Simulation summary

## In3 Rh2 (space group #164)
PBEsol+DMFT results
coefficient of the T-linear term in the electronic heat capacity: 8.260 mJ/(mol K²)

## L12 ScPt3
r2SCAN results
lattice vibrational entropy at 50 K: 15.2 J/(mol K)
lattice vibrational entropy at 100 K: 51.6 J/(mol K)
lattice vibrational entropy at 200 K: 107.6 J/(mol K)
lattice vibrational entropy at 298 K: 144.8 J/(mol K)
lattice vibrational entropy at 600 K: 212.8 J/(mol K)
lattice vibrational entropy at 1000 K: 263.6 J/(mol K)

## Nb1 Si2 Ta2 (space group #127)
r2SCAN results
energy above the ground-state hull: 58 meV/atom
cohesive energy (E_coh): 6.96 eV/atom
DOS at the Fermi level: 0.61 per eV per atom
unenhanced Sommerfeld coefficient γ: 7.15 mJ/(mol K²)
theoretical density: 10.8 g/cm3
formation energy E_f calculated with spin–orbit coupling (SOC): -0.622 eV/atom

## Ag2 La1 Zn3 (space group #63)
r2SCAN results
energy above the ground-state hull: 59 meV/atom
cohesive energy (E_coh): 2.58 eV/atom
DOS at the Fermi level: 0.54 per eV per atom
unenhanced Sommerfeld coefficient γ: 7.68 mJ/(mol K²)
theoretical density: 7.76 g/cm3

## Br1 C1 Y1 (space group #12)
r2SCAN+rVV10 results
energy above the ground-state hull: 0.0 meV/atom
cohesive energy (E_coh): 5.82 eV/atom
DOS at the Fermi level: 0.24 per eV per atom
unenhanced Sommerfeld coefficient γ: 1.71 mJ/(mol K²)
theoretical density: 4.67 g/cm3

## F2 Ni1 Te1 (space group #166)
r2SCAN+U+rVV10 results
energy above the ground-state hull: 240 meV/atom
DOS at the Fermi level: 0.23 per eV per atom
unenhanced Sommerfeld coefficient γ: 2.16 mJ/(mol K²)
theoretical density: 5.00 g/cm3
formation energy E_f calculated with spin–orbit coupling (SOC): -1.484 eV/atom

## C1 Co1 La1(001) slab (space group #14), 11.1 Å thick layer
PBEsol+DMFT results
coefficient of the T-linear term in the electronic heat capacity: 5.898 mJ/(mol K²)

## amorphous Ge17Te63Se20
r2SCAN+rVV10 results
remark: a learned potential made the glass
S_vib(300 K): 5.71 k_B per atom
ZPVE: 20.7 meV/atom